First-principles data

| compound | symmetry | functional | theoretical smallest direct band-gap energy E_g,dir [eV] |
|---|---|---|---|
| MgZnSnO4 | Imma | HSE06 | 3.94 |